Simulation summary

[PBEsol] CoIr3Ge2 in P3m1: unit cell volume (Z = 2) = 167.4 Å³
[PET-OMat-S (machine-learned potential)] In3Al2GaN6 in C2/m: unit cell volume = 262.7 Å³, number of atoms in the cell = 24